DFT results

Task: estimate the PBEsol result for Al₄AsP₂Sb in No. 38.
Answer: unit cell volume (16 atoms) 369.6 Å³

Q: What does B3LYP give for Ba7ScW8O32 in I-4?
A: The cell volume V (Z = 2) is 1622 Å³ and the volume per atom is 16.90 Å³.

Q: What does HSEsol give for NaSr₃Be₃(BO₃)₃F₄ in No. 160?
A: The cell volume V (hexagonal axes) is 782.5 Å³ and the number of formula units Z is 3.

Task: estimate the PBEsol result for HgBiSb in C2/m.
Answer: unit cell volume (12 atoms) 354.3 Å³

Task: estimate the PBEsol result for AlGa₃SbP₃ in No. 160.
Answer: volume of the conventional unit cell (hexagonal axes, 24 atoms) 530.2 Å³ and volume per atom 22.09 Å³

Q: What does SCAN give for 3C-SiC in F-43m?
A: The cell volume (Z = 4) is 82.45 Å³ and the volume per atom is 10.31 Å³.

Task: estimate the r2SCAN result for LiTlIrF₆ in No. 15.
Answer: unit cell volume (36 atoms) 586.4 Å³

Task: estimate the r2SCANh result for TiTe₇Se₈O₃₂ in No. 1.
Answer: unit cell volume (48 atoms) 756.0 Å³